Compound, Space group, Method, Result
Sc2LiS3, No. 164, r²SCAN, crystal density 3.00 g/cc; energy relative to competing phases 18 meV/atom; cohesive energy Ec 5.13 eV atom⁻¹; DOS at EF 0.26 per eV per atom
CuSiF6·4H2O, No. 14, r²SCAN+rVV10, bulk-to-shear modulus ratio 2.28; longitudinal sound velocity 3.90 km s⁻¹; shear-wave speed cs 2.05 km s⁻¹; average acoustic velocity 2.29 km s⁻¹; TD 334 K; minimum phonon thermal conductivity 1.1 W m⁻¹ K⁻¹